First-principles data

Within BLYP, L12 FeNi3 [Pm-3m] is found to have a total spin moment of 4.58 μB/formula unit. Within r²SCAN+rVV10, ThHf3Sb [Cmcm] is found to have a total spin moment of 0.00 μB/formula unit. NaCu2CrF7 [C2/c] was studied in PBE+U (remark: another spin order may be lower), where its total spin moment equals 4.00 μB/formula unit. LaMn6Ge6 [Cmmm] was studied in DFT (r2SCAN), where its total spin moment equals 0.00 μB/formula unit. Cu3GaO3 [P63/mmc] was studied in DFT (r2SCAN), where its total spin moment equals 0.00 μB/formula unit. Within DFT (PBEsol), Mn2HfWO8 [Cmmm] (remark: not the ground state) is found to have a total spin moment of 8.00 μB/formula unit. AcMgTl [P63mc] was studied in DFT (PBE), where its total spin moment equals 0.00 μB/formula unit. Within DFT (r2SCAN), pentasulfur hexanitride [C2/c] is found to have a total spin moment of 0.00 μB/formula unit. Within DFT (r2SCAN), Li3AuN6 [P3m1] (remark: the magnetic order is undecided) is found to have a total spin moment of 0.41 μB/formula unit. zinc disulfate [P21] was studied in DFT (r2SCAN), where its total spin moment equals 0.00 μB/formula unit. Within DFT (r2SCAN), CsCl-type CaCd is found to have a total spin moment of 0.00 μB/formula unit. V3Re2Al [P4/mmm] was studied in r²SCAN+rVV10 (remark: another spin order may be lower), where its total spin moment equals 1.82 μB/formula unit. SrMnCl4 [P2/m] was studied in DFT (r2SCAN) (remark: another spin order may be lower), where its total spin moment equals 5.00 μB/formula unit. IrPt2Cu3 [P3m1] was studied in DFT (PBE) (remark: another spin order may be lower), where its total spin moment equals 0.66 μB/formula unit. LiDySe2 [R-3m] was studied in DFT (PBE) (remark: other calculations of this phase find no net moment), where its total spin moment equals 5.0 μB/formula unit. Within MS2, HgCoOSe [P3m1] (remark: not the ground state) is found to have a total spin moment of 2.39 μB/formula unit. Within r²SCAN+rVV10, IrZn2Sb [P21] is found to have a total spin moment of 0.00 μB/formula unit. Within DFT (PBE), Cs3SrCa2Bi3 [Pmmn] is found to have a total spin moment of 0.00 μB/formula unit. Within r²SCAN+rVV10, CuBS2 [P-4m2] is found to have a total spin moment of 0.00 μB/formula unit. RbPt4Sb2 [Cmcm] was studied in r²SCAN+rVV10, where its total spin moment equals 0.00 μB/formula unit. TaNb2Au [Ama2] was studied in DFT (r2SCAN) (remark: the magnetic order is undecided), where its total spin moment equals 0.6 μB/formula unit. Within HSEsol, Al31Sn2Sb15As16 [P1] is found to have a total spin moment of 0.00 μB/formula unit. Within r²SCAN+rVV10, Sr4Zn2Sb2S3 [P-3m1] is found to have a total spin moment of 0.00 μB/formula unit. Bi2Cd2Zr3S11 [P-3m1] was studied in r²SCAN+rVV10, where its total spin moment equals 0.00 μB/formula unit. Nd3GaO6 [Cmc21] was studied in r²SCANh (remark: 4f moments left out), where its total spin moment equals 0.00 μB/formula unit. Sr4LaV5O15 [C2/m] was studied in DFT (r2SCAN) (remark: another spin order may be lower), where its total spin moment equals 4.0 μB/formula unit. Within hybrid DFT (HSE06), cuprous ferrite [I213] is found to have a total spin moment of 0.00 μB/formula unit. RhMoCl6 [P2/c] was studied in r²SCAN+rVV10, where its total spin moment equals 0.00 μB/formula unit. Y5PdTe4 [I4/m] was studied in DFT (r2SCAN) (remark: the magnetic order is undecided), where its total spin moment equals 0.63 μB/formula unit. Within r²SCAN+rVV10, Pu2Se3 [Pnma] is found to have a total spin moment of 10.0 μB/formula unit. VCo [Pm-3m] was studied in DFT (r2SCAN), where its total spin moment equals 1.97 μB/formula unit. ZrMnO4 [P21/c] was studied in DFT (r2SCAN), where its total spin moment equals 0.00 μB/formula unit.